At the r²SCAN with HSE06 band edges level, the V(Ge) defect in BaGe2P2 (P42mc, no. 105) (at (0.17, 0.5, 0.62) on a 4e lattice site) shows a number of singly occupied orbitals in the +2 charge state of 0.00, a number of singly occupied orbitals in the +1 charge state of 1 and a number of singly occupied orbitals in the 0 charge state of 0.00.

According to r²SCAN with HSE06 band edges, the Hf(i) defect in Hf2N2O (P1, no. 1) (remark: further charges may be stable) has a number of singly occupied orbitals in the +4 charge state of 0.00, a number of singly occupied orbitals in the +3 charge state of 1, a number of singly occupied orbitals in the +2 charge state of 0.00, a number of singly occupied orbitals in the +1 charge state of 1 and a number of singly occupied orbitals in the -2 charge state of 0.00.

According to r²SCAN with HSE06 band edges, the Lu(i) defect in M'-LuO4Ta (P2/c, no. 13) has a number of singly occupied orbitals in the +3 charge state of 0.00, a number of singly occupied orbitals in the +2 charge state of 1, a number of singly occupied orbitals in the +1 charge state of 0.00, a number of singly occupied orbitals in the 0 charge state of 1 and a number of singly occupied orbitals in the -1 charge state of 0.00.

According to r²SCAN with HSE06 band edges, the Mg(In) defect in InN3O9 (Cc, no. 9) (remark: further charges may be stable) has a number of singly occupied orbitals in the 0 charge state of 1 and a number of singly occupied orbitals in the -1 charge state of 0.00.

According to r²SCAN with HSE06 band edges, the O(F) defect in matlockite-type ClFSr (P4/nmm, no. 129) has a number of singly occupied orbitals in the +2 charge state of 1, a number of singly occupied orbitals in the +1 charge state of 0.00, a number of singly occupied orbitals in the 0 charge state of 1 and a number of singly occupied orbitals in the -1 charge state of 0.00.

According to r²SCAN with HSE06 band edges, a vanadium-on-Zn antisite defect in AgO4VZn (I-4, no. 82) (remark: further charges may be stable) has a number of singly occupied orbitals in the +3 charge state of 0.00, a number of singly occupied orbitals in the +2 charge state of 1, a number of singly occupied orbitals in the +1 charge state of 2 and a number of singly occupied orbitals in the 0 charge state of 3.

At the r²SCAN with HSE06 band edges level, the Cr(i) defect in diamond cubic Si shows a number of singly occupied orbitals in the +1 charge state of 5 and a number of singly occupied orbitals in the 0 charge state of 4.

At the r²SCAN with HSE06 band edges level, the C(N) defect in GaN4PZn2 (I-4, no. 82) shows a number of singly occupied orbitals in the +1 charge state of 2, a number of singly occupied orbitals in the 0 charge state of 1 and a number of singly occupied orbitals in the -1 charge state of 0.00.

At the r²SCAN with HSE06 band edges level, the V(Cs) defect in CsCa(N3)3·H2O (P-1, no. 2) (remark: further charges may be stable) shows a number of singly occupied orbitals in the 0 charge state of 1 and a number of singly occupied orbitals in the -1 charge state of 0.00.

According to r²SCAN with HSE06 band edges, N on O's site in Ba4PtTi2O10 (Cmce) (site 16g at 0.23 0.11 0.96) has a number of singly occupied orbitals in the +1 charge state of 2, a number of singly occupied orbitals in the 0 charge state of 1 and a number of singly occupied orbitals in the -1 charge state of 0.00.

According to r²SCAN with HSE06 band edges, the V(Zr) defect in ordered Hf0.75Zr0.25O2 (I-42m, no. 121) has a number of singly occupied orbitals in the +4 charge state of 0.00, a number of singly occupied orbitals in the +3 charge state of 1, a number of singly occupied orbitals in the +2 charge state of 0.00, a number of singly occupied orbitals in the +1 charge state of 1 and a number of singly occupied orbitals in the -4 charge state of 0.00.

According to r²SCAN with HSE06 band edges, Ce on Sr's site in Sr2CuO2Br (R-3m) has a number of singly occupied orbitals in the +2 charge state of 0.00, a number of singly occupied orbitals in the +1 charge state of 1 and a number of singly occupied orbitals in the 0 charge state of 2.

According to r²SCAN+rVV10 with HSE06 band edges, P on S's site in 1T-HfS2 (P-3m1) has a number of singly occupied orbitals in the +3 charge state of 0.00, a number of singly occupied orbitals in the +1 charge state of 0.00, a number of singly occupied orbitals in the 0 charge state of 1 and a number of singly occupied orbitals in the -1 charge state of 0.00.

According to r²SCAN with HSE06 band edges, the Sb(Sn) defect in CdF6Sn (R-3, no. 148) has a number of singly occupied orbitals in the +1 charge state of 0.00, a number of singly occupied orbitals in the 0 charge state of 1 and a number of singly occupied orbitals in the -1 charge state of 0.00.

According to r²SCAN with HSE06 band edges, the Mn(Zn) defect in Cu2SSiTe3Zn (Cm, no. 8) has a number of singly occupied orbitals in the 0 charge state of 5.

At the r²SCAN with HSE06 band edges level, Al on Ge's site in Li2SrGeS4 (I-42m) shows a number of singly occupied orbitals in the +1 charge state of 0.00, a number of singly occupied orbitals in the 0 charge state of 1 and a number of singly occupied orbitals in the -1 charge state of 0.00.